When NbMo₃As₆ (Cm, no. 8) is calculated with DFT-PBEsol, the unit-cell volume is 344.0 Å³, the number of atoms in the cell is 20 and the volume per atom is 17.20 Å³. When brownmillerite-type Sr₂Co₂O₅ (Ima2, no. 46) is calculated with r²SCAN+U, the unit-cell volume is 474.5 Å³ and the number of atoms in the cell is 36. When Ga3PAs2 (P63mc) is calculated with DFT (LDA), the unit-cell volume is 254.9 Å³ and the number of atoms in the cell is 12. We ran GAM on Cu₂In₂Sn (P-3m1, no. 164) (remark: doubtful: it relaxed to a cell whose proportions differ from the given one's by over 8%) and found that its unit-cell volume is 107.9 Å³ and its number of formula units Z is 1.